Simulation summary

We ran r²SCAN+rVV10 on CuCa2O2Cl2 (I4/mmm, no. 139) and found that its volume of the conventional unit cell (14 atoms) is 220.4 Å³.
When In3O4 (C2/c, no. 15) is calculated with DFT (r2SCAN), the volume of the conventional unit cell (Z = 16) is 1541 Å³.
We ran DFT-PBE on Ru3PtNiSi5 (P4mm) and found that its volume of the conventional unit cell is 128.1 Å³ and its number of atoms in the cell is 10.
We ran hybrid DFT (HSE06) on Lu3AgGa2 (P4/mmm) and found that its volume of the conventional unit cell (Z = 1) is 131.7 Å³.
We ran PET-OMat-S (machine-learned potential) on ZrO2 (Pca21, no. 29) and found that its volume of the conventional unit cell is 139.1 Å³ and its number of formula units Z is 4.
We ran r²SCAN+U on CrMgCuLiO4 (P2/m, no. 10) and found that its volume of the conventional unit cell is 145.3 Å³ and its number of formula units Z is 2.
When Al3GaN4 (Pm) is calculated with revPBE, the volume of the conventional unit cell (8 atoms) is 89.74 Å³.
When AlYCaO4 (I4mm, no. 107) is calculated with DFT-PBE, the volume of the conventional unit cell (Z = 2) is 160.4 Å³.
We ran PET-MAD-S 1.6 (machine-learned potential) on Hf3TiZr4N2 (Fmmm) and found that its volume of the conventional unit cell is 714.6 Å³ and its number of formula units Z is 4.
We ran DFT-PBEsol on La4InGaN2 (P-6m2) and found that its volume of the conventional unit cell is 190.6 Å³ and its number of atoms in the cell is 8.
We ran hybrid DFT (HSE06) on In20ScLa11O48 (F222, no. 22) and found that its volume of the conventional unit cell is 4704 Å³ and its number of atoms in the cell is 320.
When SnGe4Te5 (Cm, no. 8) is calculated with DFT (LDA), the volume of the conventional unit cell is 539.4 Å³ and the number of atoms in the cell is 20.
We ran MACE-MPA-0 (machine-learned potential) on Al2IrLu (Cmcm, no. 63) and found that its volume of the conventional unit cell is 291.9 Å³, its number of formula units Z is 4 and its volume per atom is 18.24 Å³.
We ran DFT-PBEsol on Bi2ScZr3La4Sb2 (C2, no. 5) and found that its volume of the conventional unit cell (24 atoms) is 667.5 Å³.
We ran SevenNet-0 (machine-learned potential) on BiKSTe (R3m, no. 160) and found that its volume of the conventional unit cell (hexagonal axes, Z = 3) is 395.0 Å³.
When SiTeS4 (P-1) is calculated with r²SCAN+rVV10, the volume of the conventional unit cell (12 atoms) is 328.1 Å³.
When Ba4Cd4SiGe3 (I4mm) is calculated with r²SCAN+SOC, the volume of the conventional unit cell (24 atoms) is 694.7 Å³.
When BeCaF4 (I41/a, no. 88) is calculated with SevenNet-0 (machine-learned potential), the volume of the conventional unit cell (Z = 4) is 269.6 Å³.
When ScSn2NbO6 (Amm2) is calculated with DFT-PBE, the volume of the conventional unit cell (Z = 2) is 288.4 Å³.
We ran PET-OMAD-S (machine-learned potential) on CsCl-type CuSc and found that its volume of the conventional unit cell is 33.06 Å³ and its number of formula units Z is 1.
We ran PW91 on GaInP2 (P3m1, no. 156) and found that its volume of the conventional unit cell (4 atoms) is 94.34 Å³ and its volume per atom is 23.59 Å³.
When Ga3B3N5As (P3m1, no. 156) is calculated with rev-vdW-DF2, the volume of the conventional unit cell is 121.8 Å³ and the number of formula units Z is 1.
We ran hybrid DFT (HSE06) on BeP2 (C2/c, no. 15) and found that its volume of the conventional unit cell is 751.3 Å³, its number of atoms in the cell is 48 and its volume per atom is 15.65 Å³.
We ran vdW-DF3-opt2 on WNb3 (Pm-3n, no. 223) and found that its volume of the conventional unit cell (8 atoms) is 140.2 Å³.
When Rh5Sc2Si (Cmmm, no. 65) is calculated with DFT (r2SCAN), the volume of the conventional unit cell is 232.3 Å³ and the number of atoms in the cell is 16.
When GaIn2LuO6 (P-6m2, no. 187) is calculated with DFT (r2SCAN), the volume of the conventional unit cell is 127.7 Å³ and the number of formula units Z is 1.
When ScYSe2 (P4/mmm, no. 123) is calculated with r²SCAN+rVV10, the volume of the conventional unit cell is 88.29 Å³, the number of atoms in the cell is 4 and the volume per atom is 22.07 Å³.
We ran DFT (r2SCAN) on Aurivillius-phase SrBi2Ta2O9 (Cmc21) and found that its volume of the conventional unit cell is 776.2 Å³, its number of atoms in the cell is 56 and its volume per atom is 13.86 Å³.
When UNi4B (P6/mmm) is calculated with DFT (r2SCAN), the volume of the conventional unit cell (Z = 2) is 146.3 Å³.
We ran DFT (r2SCAN) on MoCu3O3 (Cmmm, no. 65) and found that its volume of the conventional unit cell is 1771 Å³, its number of atoms in the cell is 140 and its volume per atom is 12.65 Å³.
We ran SevenNet-l3i5 (machine-learned potential) on TaSn3C (Pm-3m, no. 221) and found that its volume of the conventional unit cell is 102.5 Å³ and its number of formula units Z is 1.
When MgCdZn5O7 (R3m) is calculated with DFT (r2SCAN), the volume of the conventional unit cell (hexagonal axes, 42 atoms) is 522.4 Å³.